Calculated properties

According to AFQMC on cohesion (against r²SCAN), SrO2 (No. 71) has a change in cohesive energy on going from DFT to auxiliary-field QMC of -0.09 eV atom⁻¹.
According to AFQMC on cohesion (against r²SCAN), MgSiF6 (No. 148) has a change in cohesive energy on going from DFT to auxiliary-field QMC of -0.01 eV atom⁻¹.